Simulation summary

1. Ca₂Rh₄SnSb₃ (P4̄m2): r2SCAN (remark: metallic, and in good metals electrons carry most of the heat) ratio of bulk modulus to shear modulus 3.55, longitudinal sound velocity 4.44 km/s, transverse acoustic velocity 2.01 km/s, Debye-averaged speed of sound 2.26 km/s, Debye temperature TD 244 K, minimum lattice contribution to the thermal conductivity 0.62 W/mK
2. YSnSe (I4/mmm): r2SCAN+rVV10 unscreened Drude ħω_p 5.11 eV, lowest principal unscreened plasma frequency 1.43 eV, energy of the lowest plasmon mode 16.05 eV, solar absorptance at zero transmittance 49 %, energy width ΔE of the hyperbolic window 0.83 eV
3. Ba6BiSb2P (P21/c): r2SCAN+rVV10 ratio of bulk modulus to shear modulus 2.81, longitudinal sound velocity 2.79 km/s, transverse acoustic velocity 1.37 km/s, Debye-averaged speed of sound 1.54 km/s, Debye temperature TD 128 K, minimum lattice contribution to the thermal conductivity 0.24 W/mK
4. PdTi2S4 (Fd-3m): r2SCAN Pd 4d projected DOS at the Fermi level (states/eV per Pd atom) 0.27, Ti 3d projected DOS at the Fermi level (states/eV per Ti atom) 0.44, S 3p projected DOS at the Fermi level (states/eV per S atom) 0.077
5. SrZnC₂O₆ (R3̄): PBEsol min. optical phonon freq. at Γ (imag. as negative) 82.17 1/cm, one-third of the trace of the high-frequency dielectric tensor 3.055, orientationally averaged refractive index in the long-wavelength limit 1.748, birefringence Δn (ne − no) -0.216
6. Tl₂PoBr₆ (P2₁/c): r2SCAN+rVV10 avg. Bader charge (Tl) 0.72 e, avg. Bader charge (Po) 1.64 e, avg. Bader charge (Br) -0.51 e
7. Y₃Os₄Si₁₂ (Cmce): r2SCAN formation energy from the elements -0.59 eV atom⁻¹
8. Ti12W16C19 (R3m): r2SCAN bulk modulus B 299 GPa
9. ThGeI₆ (P3̄1m): r2SCAN+rVV10 electron occupation of the 5p subshell per iodine atom 5.2, normalized first moment of the occupied I 5p projected density of states about the VBM -1.77 eV
10. Al(111) on top of CaF₂(111): r2SCAN+rVV10 with HSE06 band edges (remark: this method failed a lab check: a barrier's change between two metals on one substrate) n-type SBH 2.72 eV, p-type SBH 6.77 eV
11. CsMnSbS3 (Cmcm): r2SCAN+rVV10 me* along c 0.068 m0, electron effective mass along the a axis 11 m0, electron effective mass along b 33 m0
12. MgNiAs₂O₇ (P2₁/c): r2SCAN+U average Bader volume of Mg 4.9 Å3, average Bader volume of Ni 10.2 Å3, average Bader volume of As 7.4 Å3, average Bader volume of O 14.7 Å3